| crystal | space group | case | functional | electronic heat capacity coefficient γ [mJ/(mol K²)] |
|---|---|---|---|---|
| SmVO3 | Pnma | - | PBEsol+DMFT | 40.430 |
| VSn2 | P6422 | - | PBEsol+DMFT | 16.257 |
| MoTe$_2$ (molybdenum ditelluride) | Pnnm | - | PBEsol+DMFT | 2.667 |
| CoGe$_2$ (cobalt digermanide) | I4/mcm | - | PBEsol+DMFT | 3.993 |
| NiAgCu$_2$(100) surface | I4/mmm | 9.3 Å film | PBEsol+DMFT | 12.152 |
| NbPtSe$_3$Te | Cm | - | PBEsol+DMFT | 8.490 |
| Ca2PdO4 | Fd-3m | - | PBEsol+DMFT | 63.483 |
| VRhNiZn | P4mm | - | PBEsol+DMFT | 11.816 |
| MnB$_4$ (manganese tetraboride) | Pnnm | (010)-oriented surface, 16.0 Å film | PBEsol+DMFT | 7.805 |
| HfZrTi$_2$N$_4$ | Pmmm | - | PBEsol+DMFT | 9.232 |
| TiCo3 | I4/mmm | - | PBEsol+DMFT | 26.460 |
| HfTiNbN$_3$ | I4mm | - | PBEsol+DMFT | 5.352 |
| Ti$_2$GaC MAX phase | P6$_3$/mmc | - | PBEsol+DMFT | 3.632 |
| TiHf2B6 | P6/mmm | on the lattice of ScHf2B6 | PBEsol+DMFT | 2.439 |
| WRu$_3$Al$_2$ | P4/mmm | -2% biaxial strain in the (100) plane | PBEsol+DMFT | 6.678 |
| TaIrRhZn | Imm2 | - | PBEsol+DMFT | 2.724 |